r2SCAN run on Ba8Bi7NiO24 [R-3] finished: volume of the unit cell (hexagonal axes, Z = 3) = 1901 Å³
r2SCAN0 run on Zr2Ga [I4/mcm] finished: unit cell volume = 243.6 Å³, number of formula units Z = 4
PBEsol run on Co2N [P42/mnm] finished: unit cell volume = 53.42 Å³, number of atoms in the cell = 6
HSE06 run on La2AgZn [Pm] finished: conventional cell volume = 113.0 Å³, number of atoms in the cell = 4
PET-OMat-S (machine-learned potential) run on Fe5CoPd2Ni2 [P4/mmm] finished: unit-cell volume = 123.1 Å³, number of formula units Z = 1
r2SCAN run on AgCuAs2O6 [C2/c] finished: cell volume V = 556.4 Å³, number of atoms in the cell = 40
PBEsol run on Ta2O5 [Pmmn] finished: volume of the conventional unit cell = 192.9 Å³, number of atoms in the cell = 14
PET-OMAD-S (machine-learned potential) run on cubic BaF2 finished: conventional cell volume = 233.4 Å³, number of formula units Z = 4, volume per atom = 19.45 Å³